TiCoSi [#62]
functional: SevenNet-l3i5 (machine-learned potential)
cell volume V (Z = 4): 155.4 Å³

Ni3Co4 [#139]
functional: MEAM (force field)
cell volume V: 155.2 Å³
number of atoms in the cell: 14

HfPt3S8 [#164]
functional: rVV10
cell volume V (12 atoms): 241.0 Å³
volume per atom: 20.08 Å³

CaMg3 [#194]
functional: DFT-r2SCAN
cell volume V (Z = 2): 214.9 Å³

MnFe6Ga6 [#71]
functional: DFT-r2SCAN
cell volume V (Z = 2): 356.5 Å³

TlF3 [#62]
functional: DFT-r2SCAN
cell volume V (16 atoms): 200.3 Å³

HfO2 [C2/m]
functional: PBE0
cell volume V (24 atoms): 348.5 Å³

chalcopyrite BeSiAs2 [I-42d]
functional: HSEsol
cell volume V (16 atoms): 296.3 Å³

Mg2CdSe3 [Cmc21]
functional: r²SCAN+rVV10
cell volume V (24 atoms): 643.0 Å³

Hf2TiN2 [#12]
functional: vdW-DF2
cell volume V: 138.0 Å³
number of formula units Z: 2

Au [#139]
functional: PET-MAD-S 1.6 (machine-learned potential)
cell volume V (2 atoms): 35.94 Å³

RbTaAs2 [#122]
functional: HSEsol
cell volume V (Z = 4): 557.2 Å³
volume per atom: 34.82 Å³

BiCdO2I [#11]
functional: DFT-HSE06
cell volume V: 234.8 Å³
number of formula units Z: 2

Al5PAs3Sb [R3m]
functional: GFN1-xTB (tight binding)
cell volume V (hexagonal axes): 666.3 Å³
number of atoms in the cell: 30

CuCrTiS4 [#8]
functional: DFT-r2SCAN
cell volume V (14 atoms): 235.8 Å³

Pb2CdWO6 [#146]
functional: DFT-HSE06
cell volume V (hexagonal axes): 429.3 Å³
number of formula units Z: 3

CdZn4SSe4 [#44]
functional: Stillinger-Weber (force field)
cell volume V: 462.9 Å³
number of formula units Z: 2
volume per atom: 23.15 Å³

Cd2Pd [I4/mmm]
functional: optB88-vdW
cell volume V: 112.5 Å³
number of formula units Z: 2

Hg2Zn2SeTe3 [#115]
functional: Stillinger-Weber (force field)
cell volume V: 234.9 Å³
number of formula units Z: 1

Pd5Zn [#12]
functional: DFT-PBEsol
cell volume V (Z = 2): 171.9 Å³
volume per atom: 14.32 Å³

ordered CdS0.8Se0.2 [#139]
functional: SevenNet-0 (machine-learned potential)
cell volume V: 429.8 Å³
number of atoms in the cell: 20

ε-In2S3
functional: PBEsol+D3(BJ)
cell volume V (hexagonal axes): 655.6 Å³
number of atoms in the cell: 30

ordered CuS0.5Te0.5 [#156]
functional: PET-OMAD-S (machine-learned potential)
cell volume V: 161.5 Å³
number of atoms in the cell: 8
volume per atom: 20.19 Å³

Mg5RhPb [P4/mmm]
functional: DFT-r2SCAN
cell volume V: 147.1 Å³
number of atoms in the cell: 7